Crystal	Symmetry	Functional	Result
CrAu$_{7}$Bi	Pmmn	DFT-r2SCAN	cell volume (54 atoms) 1014 Å³
YCoO3	R-3c	DFT-PBEsol	cell volume (hexagonal axes) 299.4 Å³; number of formula units Z 6
TiSnS$_{4}$	C2/m	PBE+D3(BJ)	cell volume (Z = 2) 245.6 Å³
Ta$_{2}$WB$_{2}$	P4/mbm	DFT-r2SCAN	cell volume (Z = 2) 121.6 Å³
PtPd$_{2}$NiGe$_{2}$	P$\bar{4}$m2	LAK	cell volume 92.90 Å³; number of formula units Z 1; volume per atom 15.48 Å³
W$_{4}$Se$_{3}$Te$_{5}$	Pm	optB88-vdW	cell volume 304.5 Å³; number of formula units Z 1
HfZr$_{2}$N$_{3}$	P$\bar{3}$m1	DFT-PBEsol	cell volume 69.89 Å³; number of atoms in the cell 6; volume per atom 11.65 Å³
LiCePO	P4/nmm	DFT-r2SCAN	cell volume 129.0 Å³; number of atoms in the cell 8; volume per atom 16.13 Å³
SrGa$_{2}$Si$_{2}$	P$\bar{3}$m1	r²SCAN+rVV10	cell volume (5 atoms) 110.8 Å³; volume per atom 22.16 Å³
SnSb$_{2}$S$_{2}$Te$_{2}$	R3m	rev-vdW-DF2	cell volume (hexagonal axes, 21 atoms) 588.2 Å³; volume per atom 28.01 Å³
CdI2-type rhodium ditelluride	-	DFT-PBEsol	cell volume (Z = 1) 70.02 Å³
TlTe$_{2}$O$_{6}$	Fd$\bar{3}$m	DFT-r2SCAN	cell volume (72 atoms) 1123 Å³